{"compound": "rhombohedral Hf4Zr3N7", "space_group": "#166", "method": "DFT (PBEsol)", "conventional cell volume (hexagonal axes) [Å³]": 484.3, "number of formula units Z": 3}
{"compound": "α-GeTe", "space_group": "R3m", "method": "r2SCAN+rVV10", "unit cell volume (hexagonal axes, 6 atoms) [Å³]": 163.3}
{"compound": "trigonal Si7C5", "space_group": "#157", "method": "Tersoff (force field)", "volume of the unit cell [Å³]": 138.5, "number of atoms in the cell": 12}
{"compound": "orthorhombic URhB4", "space_group": "#55", "method": "DFT (r2SCAN)", "volume of the conventional unit cell (Z = 4) [Å³]": 247.4}